* InTe in Pnnm: rMS-RPBEl cell volume V 240.1 Å³, number of atoms in the cell 8